compound, space group, case, functional, calculated largest energy gap near the Fermi level [eV], calculated energy gap between occupied and unoccupied states [eV], net magnetic moment of the simulation cell (spin only) [Bohr magnetons], highest spin magnetic moment among all atomic sites [Bohr magnetons]
KLaSiSe4, P21, "Bi-on-Si substitution, 1 in every 4 substituted", DFT-HSE06, 1.556, 0.822, 1, 0.256